formula, space group, functional, result
Mo₄AuGeC₂, "P6̄m2, no. 187", LDA, cell volume (8 atoms) 104.7 Å³
α-O, "C2/m, no. 12", BLYP+D3, cell volume 65.20 Å³; number of atoms in the cell 4